DFT results

Crystal  Symmetry  Case  Functional  Surface semilocal electron affinity [eV]  Surface semilocal ionisation energy [eV]
KPb₂(CO₃)₂F  P6₃/mmc  (0001) surface plane  r2SCAN+rVV10  2.16  5.82